First-principles data

r2SCAN+rVV10 gives the (101) surface of Cs2CrCl4 (I4/mmm) (ending in half a plane of Cl over Cs) a work function φ of 3.06 eV.